[r²SCAN+rVV10] NpBr3·6H2O (P2/c): energy above the convex hull = 0.0 meV per atom, cohesive energy of the solid = 3.74 eV/atom, D_calc = 3.55 g/cc, formation energy with SOC = -1.249 eV/atom
[r²SCAN+rVV10] Sc7IrBr12 (R-3, #148): energy above the convex hull = 0.0 meV per atom, cohesive energy of the solid = 4.48 eV/atom, D_calc = 4.54 g/cc, formation energy with SOC = -1.733 eV/atom